Cs2KRbCa4Bi4 (space group I4mm) by DFT (LDA) → energy relative to the composition-weighted average of CsRbCa2Bi2 and CsKCa2Bi2 in their P4mm forms 0.092 meV per atom, shear modulus (VRH average) 8.95 GPa, E_VRH 23.29 GPa, highest Γ-point phonon frequency of the simulation cell 221.4 cm^-1, Poisson's ratio (Voigt–Reuss–Hill average) 0.302, longitudinal sound speed in the polycrystalline material 2.582 km s⁻¹